Computed values

With r²SCAN, we obtain for Fe4Ir (I4/m, No. 87) a cell volume V of 124.4 Å³ and a number of atoms in the cell of 10.